Computed values

crystal; symmetry; method; result
BaCaAu; Pbca, orthorhombic; r2SCAN; "mean Ba Bader volume 36.6 Å^3; mean Ca Bader volume 19.5 Å^3; mean Au Bader volume 52.5 Å^3"
Rb3YCl6; C2/c, monoclinic; r2SCAN+rVV10; "mean Rb Bader volume 28.1 Å^3; mean Y Bader volume 13.8 Å^3; mean Cl Bader volume 34.7 Å^3"
MnPd7P2; I4/mmm; r2SCAN; "mean Mn Bader volume 11.3 Å^3; mean Pd Bader volume 16.3 Å^3; mean P Bader volume 12.7 Å^3"
Ni2SnTe2; P6_3/mmc, hexagonal; r2SCAN+rVV10; "mean Ni Bader volume 13.3 Å^3; mean Sn Bader volume 18.7 Å^3; mean Te Bader volume 29.0 Å^3"
Mg6Rh2Au; P-3m1, trigonal; r2SCAN; "mean Mg Bader volume 6.5 Å^3; mean Rh Bader volume 41.8 Å^3; mean Au Bader volume 31.3 Å^3"
Ba4Bi3F17; P1, triclinic; r2SCAN; "mean Ba Bader volume 22.9 Å^3; mean Bi Bader volume 15.7 Å^3; mean F Bader volume 14.1 Å^3"
Zr2TiNi2Pd2As4; Pm; r2SCAN; "mean Zr Bader volume 13.7 Å^3; mean Ti Bader volume 10.5 Å^3; mean Ni Bader volume 13.1 Å^3; mean Pd Bader volume 18.8 Å^3; mean As Bader volume 20.8 Å^3"
CsAsTeO6; P312, trigonal; r2SCAN; "mean Cs Bader volume 37.0 Å^3; mean As Bader volume 6.1 Å^3; mean Te Bader volume 8.8 Å^3; mean O Bader volume 15.1 Å^3"
Y2CoPd; P4/mmm, tetragonal; r2SCAN; "mean Y Bader volume 15.7 Å^3; mean Co Bader volume 23.6 Å^3; mean Pd Bader volume 26.9 Å^3"
LiCa2RuO6; P21/c; r2SCAN; "mean Li Bader volume 2.9 Å^3; mean Ca Bader volume 11.3 Å^3; mean Ru Bader volume 8.7 Å^3; mean O Bader volume 13.0 Å^3"
VCo5Ga2; I4/mmm, tetragonal; r2SCAN; "mean V Bader volume 9.3 Å^3; mean Co Bader volume 11.9 Å^3; mean Ga Bader volume 12.1 Å^3"
La2Pd4AgP3; P-4m2, tetragonal; r2SCAN; "mean La Bader volume 20.9 Å^3; mean Pd Bader volume 18.0 Å^3; mean Ag Bader volume 17.5 Å^3; mean P Bader volume 18.2 Å^3"
SmCo3P2; Pmmn, orthorhombic; r2SCAN; "mean Sm Bader volume 15.8 Å^3; mean Co Bader volume 11.3 Å^3; mean P Bader volume 15.2 Å^3"
SrMn2C2; I4/mmm, tetragonal; r2SCAN; "mean Sr Bader volume 17.8 Å^3; mean Mn Bader volume 9.9 Å^3; mean C Bader volume 14.9 Å^3"
La8Sn2Si; C2/m; r2SCAN; "mean La Bader volume 29.8 Å^3; mean Sn Bader volume 41.0 Å^3; mean Si Bader volume 33.5 Å^3"
Tl6MgBr8; Fm-3m, cubic; r2SCAN+rVV10; "mean Tl Bader volume 33.0 Å^3; mean Mg Bader volume 6.2 Å^3; mean Br Bader volume 38.2 Å^3"
C14H15N5O; P-1, triclinic; r2SCAN+rVV10; "mean C Bader volume 9.2 Å^3; mean H Bader volume 5.8 Å^3; mean O Bader volume 18.1 Å^3; mean N Bader volume 13.6 Å^3"
NaAgCd2Cl6; C2/c, monoclinic; r2SCAN+rVV10; "mean Na Bader volume 9.2 Å^3; mean Ag Bader volume 19.2 Å^3; mean Cd Bader volume 19.8 Å^3; mean Cl Bader volume 31.5 Å^3"
LiBa4Pu3O12; C2/m, monoclinic; r2SCAN+U; "mean Li Bader volume 3.8 Å^3; mean Ba Bader volume 24.0 Å^3; mean Pu Bader volume 14.3 Å^3; mean O Bader volume 15.1 Å^3"
HfTi2NiPd3As4; Pm, monoclinic; r2SCAN; "mean Hf Bader volume 13.4 Å^3; mean Ti Bader volume 10.6 Å^3; mean Ni Bader volume 13.1 Å^3; mean Pd Bader volume 17.9 Å^3; mean As Bader volume 20.2 Å^3"
Sr2AlTe4; P2_1/m, monoclinic; r2SCAN+rVV10; "mean Sr Bader volume 20.5 Å^3; mean Al Bader volume 8.0 Å^3; mean Te Bader volume 46.0 Å^3"
V5GaB2; I4/mcm, tetragonal; r2SCAN; "mean V Bader volume 10.5 Å^3; mean Ga Bader volume 17.4 Å^3; mean B Bader volume 10.7 Å^3"
LaCoIr; C2/m; r2SCAN; "mean La Bader volume 19.1 Å^3; mean Co Bader volume 14.0 Å^3; mean Ir Bader volume 21.3 Å^3"
Ca3GaAlSn2; Imm2, orthorhombic; r2SCAN; "mean Ca Bader volume 16.1 Å^3; mean Ga Bader volume 31.7 Å^3; mean Al Bader volume 19.5 Å^3; mean Sn Bader volume 47.2 Å^3"